Simulation summary

## CaNi4Si4 (calcium nickel silicide) in I4/m
the RPA on formation and cohesion (on r²SCAN's orbitals) results
RPA cohesive energy: 4.47 eV atom⁻¹
formation energy from exact exchange plus RPA correlation (EXX+RPA): -0.42 eV atom⁻¹